Calculated properties

| Formula | Space group | Functional | Result |
|---|---|---|---|
| orthorhombic SrLaCuS3 | Pnma | r2SCAN | high-frequency dielectric constant ε∞ (r2SCAN) 6.61 |
| wurtzite-derived Mg2SbN3 | - | an optimally tuned hybrid with spin-orbit coupling | computed electronic band gap 3.2 eV |